First-principles data

monoclinic NbWSeS$_3$ (space group #6) was studied in r2SCAN+rVV10, where its compression modulus equals 55 GPa.